Calculated properties

According to r2SCAN, Mg3P2 [Ia-3] has a bulk modulus of 62 GPa.

At the r2SCAN level, BaCa2Y6O12 [P-6, #174] shows an electron Frohlich coupling of 3.22, an electron polaron binding of 208 meV, an electron polaron mass of 2.1 m_e and a mean longitudinal polar phonon of 62 meV.

According to r2SCAN, YCrS3 [Pnma, #62] has a distance to the next valence band of its spin of 0.04 eV.

According to r2SCAN+rVV10, Ca6YSe8 [Fm-3m] has a plasma frequency of 1.48 eV, a rms Fermi velocity of 2.15 ×10⁵ m/s and a resistivity times mean free path of 51.6 ×10⁻¹⁶ Ω m².